First-principles data

crystal, symmetry, theory, strongest Raman line efficiency [×10⁻⁹ per cm per sr], total Raman efficiency [×10⁻⁹ per cm per sr]
Zr2CN, P4/mmm, DFT (r2SCAN), 0, 0